r2SCAN+rVV10 predicts that cubic AuCaSbSr (F-43m) has a B/G of 1.90, a speed of longitudinal sound waves of 3.46 km s⁻¹, a shear sound velocity of 1.93 km s⁻¹, an average speed of sound of 2.15 km s⁻¹, a Debye temperature of 210 K and an amorphous limit of the lattice thermal conductivity of 0.44 W/(m K).

r2SCAN gives orthorhombic CoCu2Sc4 (Cmmm) (remark: metallic, and in good metals electrons carry most of the heat) a B/G of 1.88, a speed of longitudinal sound waves of 5.40 km s⁻¹, a shear sound velocity of 3.01 km s⁻¹, an average speed of sound of 3.35 km s⁻¹, a Debye temperature of 378 K and an amorphous limit of the lattice thermal conductivity of 0.91 W/(m K).